When amorphous Al0.42Hf0.36Y0.22O1.68 is calculated with r²SCAN+rVV10 (remark: a learned potential made the glass; this method failed its lab check; its conductivities tend to be low), the Allen-Feldman thermal conductivity at 300 K is 0.875 W/(m K) and the thermal diffusivity at 300 K is 0.355 mm²/s.
When amorphous Hf0.38Zr0.29La0.21Mg0.12O1.775 is calculated with r²SCAN+rVV10 (remark: a learned potential made the glass; this method failed its lab check; its conductivities tend to be low), the Allen-Feldman thermal conductivity at 300 K is 0.823 W/(m K) and the thermal diffusivity at 300 K is 0.336 mm²/s.
We ran r²SCAN+rVV10 on amorphous Al0.39La0.37Mg0.24O1.38 (remark: a learned potential made the glass; this method failed its lab check; its conductivities tend to be low) and found that its Allen-Feldman thermal conductivity at 300 K is 0.857 W/(m K) and its thermal diffusivity at 300 K is 0.383 mm²/s.
When amorphous Sb10Se15Te75 is calculated with r²SCAN+rVV10 (remark: a learned potential made the glass; this method failed its lab check; its conductivities tend to be low), the Allen-Feldman thermal conductivity at 300 K is 0.148 W/(m K) and the thermal diffusivity at 300 K is 0.128 mm²/s.
When amorphous Hf0.6Y0.16Zr0.16Mg0.08O1.84 is calculated with r²SCAN+rVV10 (remark: a learned potential made the glass; this method failed its lab check; its conductivities tend to be low), the Allen-Feldman thermal conductivity at 300 K is 0.875 W/(m K) and the thermal diffusivity at 300 K is 0.343 mm²/s.
We ran r²SCAN+rVV10 on amorphous Si0.77K0.23O1.655 (remark: a learned potential made the glass; this method failed its lab check; its conductivities tend to be low) and found that its Allen-Feldman thermal conductivity at 300 K is 0.712 W/(m K) and its thermal diffusivity at 300 K is 0.434 mm²/s.
When amorphous Si56Li29Y15 oxide is calculated with r²SCAN+rVV10 (remark: a learned potential made the glass; this method failed its lab check; its conductivities tend to be low), the Allen-Feldman thermal conductivity at 300 K is 0.870 W/(m K) and the thermal diffusivity at 300 K is 0.403 mm²/s.
When amorphous Sn0.45In0.35Zr0.14Ge0.06O1.825 is calculated with r²SCAN+rVV10 (remark: a learned potential made the glass; this method failed its lab check; its conductivities tend to be low), the Allen-Feldman thermal conductivity at 300 K is 0.828 W/(m K) and the thermal diffusivity at 300 K is 0.335 mm²/s.
We ran r²SCAN+rVV10 on amorphous Hf0.78Ba0.22O1.78 (remark: a learned potential made the glass; this method failed its lab check; its conductivities tend to be low) and found that its Allen-Feldman thermal conductivity at 300 K is 0.668 W/(m K) and its thermal diffusivity at 300 K is 0.297 mm²/s.
We ran r²SCAN+rVV10 on amorphous C65B26N9 at 2.812 g/cm³ (remark: a learned potential made the glass; this method failed its lab check; its conductivities tend to be low) and found that its Allen-Feldman thermal conductivity at 300 K is 2.05 W/(m K) and its thermal diffusivity at 300 K is 0.921 mm²/s.
We ran r²SCAN+rVV10 on amorphous Si61Al39 oxynitride with 26% N (remark: a learned potential made the glass; this method failed its lab check; its conductivities tend to be low) and found that its Allen-Feldman thermal conductivity at 300 K is 1.17 W/(m K) and its thermal diffusivity at 300 K is 0.561 mm²/s.
When amorphous Ta0.5Zr0.3La0.2O2.15 is calculated with r²SCAN+rVV10 (remark: a learned potential made the glass; this method failed its lab check; its conductivities tend to be low), the Allen-Feldman thermal conductivity at 300 K is 0.758 W/(m K) and the thermal diffusivity at 300 K is 0.327 mm²/s.
When amorphous Si82Y18 oxynitride with 39% N is calculated with r²SCAN+rVV10 (remark: a learned potential made the glass; this method failed its lab check; its conductivities tend to be low), the Allen-Feldman thermal conductivity at 300 K is 0.904 W/(m K) and the thermal diffusivity at 300 K is 0.457 mm²/s.
When amorphous SiYZrOxNy (Si:Y:Zr = 53:24:23, O:N = 70:30) is calculated with r²SCAN+rVV10 (remark: a learned potential made the glass; this method failed its lab check; its conductivities tend to be low), the Allen-Feldman thermal conductivity at 300 K is 0.809 W/(m K) and the thermal diffusivity at 300 K is 0.377 mm²/s.
When amorphous Si61Ti25Al8Zr6 oxide is calculated with r²SCAN+rVV10 (remark: a learned potential made the glass; this method failed its lab check; its conductivities tend to be low), the Allen-Feldman thermal conductivity at 300 K is 0.884 W/(m K) and the thermal diffusivity at 300 K is 0.454 mm²/s.
When amorphous Sn39Zn39Ga22 oxide is calculated with r²SCAN+rVV10 (remark: a learned potential made the glass; this method failed its lab check; its conductivities tend to be low), the Allen-Feldman thermal conductivity at 300 K is 0.840 W/(m K) and the thermal diffusivity at 300 K is 0.321 mm²/s.
We ran r²SCAN+rVV10 on amorphous Zr32Si17Te51 oxide (remark: a learned potential made the glass; this method failed its lab check; its conductivities tend to be low) and found that its Allen-Feldman thermal conductivity at 300 K is 0.593 W/(m K) and its thermal diffusivity at 300 K is 0.288 mm²/s.
We ran r²SCAN+rVV10 on amorphous Sb9Se91 (remark: a learned potential made the glass; this method failed its lab check; its conductivities tend to be low) and found that its Allen-Feldman thermal conductivity at 300 K is 0.134 W/(m K) and its thermal diffusivity at 300 K is 0.104 mm²/s.
When amorphous Zn52Ga24Al17Zr7 oxide is calculated with r²SCAN+rVV10 (remark: a learned potential made the glass; this method failed its lab check; its conductivities tend to be low), the Allen-Feldman thermal conductivity at 300 K is 0.808 W/(m K) and the thermal diffusivity at 300 K is 0.313 mm²/s.
We ran r²SCAN+rVV10 on amorphous Ga11Ge31Se58 (remark: a learned potential made the glass; this method failed its lab check; its conductivities tend to be low) and found that its Allen-Feldman thermal conductivity at 300 K is 0.194 W/(m K) and its thermal diffusivity at 300 K is 0.135 mm²/s.
When amorphous Zr0.37La0.36Hf0.27O1.82 is calculated with r²SCAN+rVV10 (remark: a learned potential made the glass; this method failed its lab check; its conductivities tend to be low), the Allen-Feldman thermal conductivity at 300 K is 0.824 W/(m K) and the thermal diffusivity at 300 K is 0.349 mm²/s.
We ran r²SCAN+rVV10 on amorphous Zn0.42Sn0.31Ga0.22In0.05O1.445 (remark: a learned potential made the glass; this method failed its lab check; its conductivities tend to be low) and found that its Allen-Feldman thermal conductivity at 300 K is 0.828 W/(m K) and its thermal diffusivity at 300 K is 0.315 mm²/s.
When amorphous SiMgOxNy (Si:Mg = 84:16, O:N = 51:49) is calculated with r²SCAN+rVV10 (remark: a learned potential made the glass; this method failed its lab check; its conductivities tend to be low), the Allen-Feldman thermal conductivity at 300 K is 1.17 W/(m K) and the thermal diffusivity at 300 K is 0.570 mm²/s.
When amorphous Hf52Sr39Y9 oxynitride with 7% N is calculated with r²SCAN+rVV10 (remark: a learned potential made the glass; this method failed its lab check; its conductivities tend to be low), the Allen-Feldman thermal conductivity at 300 K is 0.688 W/(m K) and the thermal diffusivity at 300 K is 0.311 mm²/s.